DFT results

Compound; Space group; System; Method; Result
In8ZrRu(BO3)10; P-1; (210) surface, on: cation; r²SCAN; "ΔE_ads(CO) at a metal/metalloid cation site -3.09 eV; ΔE_ads(H2O) at a metal/metalloid cation site -1.63 eV; cation-site adsorption energy of CO relative to that of H2O -1.46 eV"
(001)-oriented Ba2HoTaO6 surface; I4/m; -; r²SCAN; ΔE_ads(CO) at a metal/metalloid cation site -0.45 eV